[r2SCAN] NaMoF4 (P2/c, No. 13): magnetic moment = 0.00 μB per atom
[r2SCAN+U] CdNiO2 (Fd-3m): magnetic moment = 0.00 μB per atom
[r2SCAN+rVV10] Ga4GeS4 (I-4, No. 82): magnetic moment = 0.00 μB per atom
[r2SCAN+rVV10] Na8SnO6 (R-3, No. 148): magnetic moment = 0.00 μB per atom
[r2SCAN+rVV10] BaPbS2 (P4/mmm, No. 123): magnetic moment = 0.00 μB per atom
[r2SCAN] KBO2 (Fd-3m, No. 227): magnetic moment = 0.00 μB per atom
[r2SCAN] Sm3Bi (I-4, No. 82) (remark: 4f moments left out): magnetic moment = 0.10 μB per atom
[r2SCAN] TaVW (I4mm, No. 107): magnetic moment = 0.00 μB per atom
[r2SCAN] CaGd2TlN (P4/mmm): magnetic moment = 0.00 μB per atom
[HSE06] RbCoF4 (P4/mmm, No. 123): magnetic moment = 0.00 μB per atom
[r2SCAN] Ca2La3N3H4 (R-3m, No. 166) (remark: the magnetic order is undecided): magnetic moment = 0.03 μB per atom
[LDA] YAlO3 (Pnma, No. 62): magnetic moment = 0.00 μB per atom